Simulation summary

crystal & space group & functional & result \\
\hline
CaIn$_4$Sb$_2$ & C2/m & vdW-DF3-opt2 & volume 27.2 Å³ per atom \\
NbIr$_2$Cu & P4/mmm & OFR2 & enthalpy of formation -0.37 eV/atom \\
Cs$_{12}$Bi$_3$CuO$_{11}$ & P1 & HSE06 & computed direct band gap 2.61 eV; computed E$_{gap}$ with SO coupling 2.55 eV \\
Zr$_8$C$_4$O$_3$ & C2/m & r2SCAN & C44 121 GPa; C55 118 GPa; C66 106 GPa; C15 6.1 GPa; C25 -0.7 GPa; C35 3.5 GPa \\
PdPt$_7$Bi$_2$Sb$_2$ & I4/mmm & r2SCAN & absorption cross section per unit volume of a small sphere in water from 400 to 700 nm 16 μm²/μm³; absorption cross section per unit volume of a small sphere in water from 700 to 1350 nm 3.3 μm²/μm³ \\
Ni19Ge12 & C2 & r2SCAN & volume 12.3 Å³ per atom \\
Y6In2BO & Fm-3m & r2SCAN & electric field gradient (EFG) V$_{zz}$ at yttrium nuclei -13.3 ×10²¹ V/m²; yttrium electric field gradient (EFG) asymmetry parameter 0.00; electric field gradient (EFG) V$_{zz}$ at indium nuclei 0.00 ×10²¹ V/m²; electric field gradient (EFG) V$_{zz}$ at boron nuclei 0.00 ×10²¹ V/m²; electric field gradient (EFG) V$_{zz}$ at oxygen nuclei 0.00 ×10²¹ V/m² \\
CuMnTe$_4$ & P2$_1$/c & r2SCAN+rVV10 & net spin moment 0.69 μ_B/atom \\